Computed values

When orthorhombic MnSn2TaO8 (Cmmm) is calculated with PBEsol, the mean atomic volume is 11.6 Å3/atom.
We ran r2SCAN on tetragonal Sr2Ag3ZnGa4 (P-4m2) and found that its Ga 4p orbital occupancy per atom is 2.7 and its band center ε_4p − EF of occupied Ga states is -2.34 eV.
When monoclinic Li2In2GeS6 (Cc) (using the r²SCAN-relaxed structure) is calculated with an optimally tuned hybrid with spin-orbit coupling, the computed band gap Eg is 3.82 eV. As measured, it has a band gap of 3.45 eV.
When a nitrogen substitutional on oxygen in rhombohedral Sr6YAl(BO3)6 (R-3) (18f (0.03, 0.87, 0.15)) is calculated with HSE06, the ε(0/+1) − Ev is 0.99 eV, the donor ionization energy (0/+1) is 5.83 eV, the acceptor ionization energy (-1/0) is 2.84 eV and the Ec − ε(-1/0) is 3.98 eV.
When monoclinic PbHg2ZnF8 (P2/m) is calculated with r2SCAN, the energy offset between the first and second valence bands is 0.44 eV.
We ran RS-DDH on n = 2 Ruddlesden–Popper Sr3Ti2O7 and found that its computed minimum direct band gap is 4.138 eV.
We ran r2SCAN on orthorhombic Ca5ScMg6 (Immm) and found that its G is 17.6 GPa, its elastic modulus (E) is 43.9 GPa, its Poisson coefficient is 0.25, its ρ is 1.82 g/cm³, its bulk modulus −V(∂P/∂V) is 29.4 GPa and its Ranganathan–Ostoja-Starzewski anisotropy index is 2.9.
We ran r2SCAN+rVV10 shifted to the HSE06 gap on monoclinic LaAgTe2 (P21/c) and found that its computed absorption threshold measured from the band-gap energy is 0.18 eV, its E_onset (direct absorption, α = 10/μm) is 2.36 eV, its α_direct at λ = 589 nm is 1.2 per μm and its maximum theoretical PV efficiency for a 0.5-micrometer-thick absorber (direct absorption only) is 19.8 %.
When amorphous B56Al44 oxide is calculated with r2SCAN with HSE06's shift (remark: a learned potential made the glass), the computed E_Tauc is 6.814 eV and the n(633 nm) is 1.569.
We ran r2SCAN on a tantalum substitutional on zirconium in O66.67Zr16.67Si16.67 glass (site average, Fermi energy at the valence band edge, referenced to body-centred cubic Ta and hexagonal ω-Zr) (remark: the same calculation in HSE06 failed its lab check; a learned potential made the glass) and found that its formation energy of the +1 charge state is -0.68 eV, its formation energy of the 0 charge state is 2.98 eV and its formation energy of the -1 charge state is 7.09 eV.
We ran r2SCAN on tetragonal Sc2MoRh9 (P4/mmm) and found that its Sc 3d PDOS at EF (states/eV/Sc atom) is 0.56, its Mo 4d PDOS at EF (states/eV/Mo atom) is 0.86 and its Rh 4d PDOS at EF (states/eV/Rh atom) is 0.75.
We ran r2SCAN+rVV10 on orthorhombic LiCdIn2Br5 (Cmc21) and found that its NN Li–Br separation is 2.46 angstrom, its NN Cd–Br separation is 2.76 angstrom and its NN In–Br separation is 3.12 angstrom.
We ran r2SCAN+rVV10 on CrTeS (R-3m) and found that its magnetic polarization J is 0.45 T and its spin polarisation at the Fermi level is 43 %.
When rhombohedral Ba2Pb(AsO4)2 (R-3m) is calculated with HSE06, the computed min. direct gap is 5.56 eV, the computed band-gap energy (incl. SOC) is 4.89 eV and the computed smallest same-k valence-to-conduction gap with SOC is 5.11 eV.
When interstitial oxygen in monoclinic Mg4ZnO5 (C2/m) is calculated with HSE06, the ε(-2/0) − Ev is 4.29 eV and the Ec − ε(-2/0) is 1.11 eV.
We ran r2SCAN on monoclinic Sr2Zn(BO3)2 (C2/m) and found that its b-axis hole effective mass is 0.61 m₀, its hole mass 15° off the a-axis is 3.7 m₀ and its mh* (15° from c*) is 13 m₀.
When Mg3In2 (R-3m) is calculated with r2SCAN, the G is 19.3 GPa, the elastic modulus (E) is 50.6 GPa, the Poisson coefficient is 0.31, the ρ is 4.32 g/cm³, the bulk modulus −V(∂P/∂V) is 44.8 GPa and the Ranganathan–Ostoja-Starzewski anisotropy index is 0.25.
When Heusler TbAg2In is calculated with r2SCAN (remark: metallic, and in good metals electrons carry most of the heat), the ratio of bulk modulus to shear modulus is 3.10, the vl is 3.58 km/s, the speed of sound (transverse waves) is 1.70 km/s, the mean acoustic wave velocity is 1.91 km/s, the ΘD is 206 K and the minimum lattice thermal conductivity is 0.51 W m⁻¹ K⁻¹.
When YNiSb (110) with a CsCuO (010) overlayer, fit 2 is calculated with r2SCAN+rVV10 with HSE06 band edges, the valence band offset ΔEv (positive if lower in YNiSb) is -1.41 eV and the conduction band offset ΔEc (positive if lower in YNiSb) is 0.378 eV.
When triclinic C20H10Cl2N2O2 (P-1) is calculated with r2SCAN+rVV10, the G is 9.8 GPa, the elastic modulus (E) is 25.3 GPa, the Poisson coefficient is 0.28, the ρ is 1.79 g/cm³, the bulk modulus −V(∂P/∂V) is 16.1 GPa and the Ranganathan–Ostoja-Starzewski anisotropy index is 8.7.
We ran r2SCAN on rhombohedral ZnGeF6 (R-3) and found that its ρ is 4.44 g/cm³, its energy relative to competing phases is -99 meV/atom and its cohesive energy is 3.98 eV per atom.
We ran r2SCAN on tetragonal CaCoNiSn2 (I-4m2) and found that its C13 is 58.96 GPa, its C33 is 120.5 GPa, its C44 is 16.43 GPa, its maximum spin magnetic moment on a single atom is 1.417 Bohr magnetons, its μ_orb of the most magnetic element is 0.071 Bohr magnetons and its isotropic Poisson ratio (VRH) is 0.350.
When n-type carriers in rhombohedral HfNb3O6 (R-3) is calculated with HSE06 + spin-orbit coupling, the max. power factor/τ (T = 300 K) is 11 ×10¹⁰ W/(m K² s), the max. power factor/τ (T = 600 K) is 10 ×10¹⁰ W/(m K² s) and the max. power factor/τ (T = 900 K) is 8.3 ×10¹⁰ W/(m K² s).
We ran r2SCAN on tetragonal Nb6CrRu (I4/mmm) and found that its stiffness coefficient c11 is 296 GPa, its stiffness coefficient c12 is 187 GPa, its stiffness coefficient c13 is 138 GPa, its stiffness coefficient c33 is 311 GPa, its stiffness coefficient c44 is 63.0 GPa and its stiffness coefficient c66 is 93.4 GPa.
When P6/mmm HfB2(11-20) on I41/a CaZnF4(001) is calculated with r2SCAN+rVV10, the minimum interfacial distance is 2.10 angstrom and the interface dipole potential step ΔV is 0.16 eV.
We ran HSE06 on the (10-1) surface of Ca2LaRuO6 (Pc) (ending in O over O, O and CaLaRu, from the bulk band edges) and found that its conduction band minimum below the vacuum level is 3.24 eV.
We ran r2SCAN on monoclinic Mg4Zn2In5 (P2/m) and found that its electric field gradient (EFG) Vzz at zinc nuclei is 3.81 ×10²¹ V/m², its η of the EFG at Zn is 0.77, its Zn quadrupolar coupling constant CQ (absolute value) is 11.2 MHz and its max. NQR freq. (Zn) is 3.08 MHz.
We ran r2SCAN on monoclinic Ca2LaPd2 (P21/m) and found that its electric field gradient (EFG) Vzz at lanthanum nuclei is 13.0 ×10²¹ V/m², its η of the EFG at La is 0.23, its La quadrupolar coupling constant CQ (absolute value) is 64.6 MHz and its max. NQR freq. (La) is 13.8 MHz.
We ran r2SCAN with HSE06 band edges on Cr on amorphous ZrO2 (remark: a learned potential made the glass; doubtful) and found that its barrier height ΦBp is 3.828 eV.
When orthorhombic CdAsP (Pna21) is calculated with r2SCAN, the G is 26 GPa and the elastic modulus (E) is 68 GPa.
We ran r2SCAN+rVV10 on TiVTe4 (C2/m) and found that its magnetic moment per atom is 0.00 μB/atom.
We ran PET-OMAD, Reuss's bound at 300 K, on a structure that the potential relaxed and DFT didn't on titanite-type CaSi2O5 (C2/c) and found that its incompressibility is 155 GPa. Experimentally, it has a bulk modulus of 178.2 GPa (titanite structure, A2/a, isothermal, high-pressure phase, K' fixed at 4, high-pressure X-ray diffraction).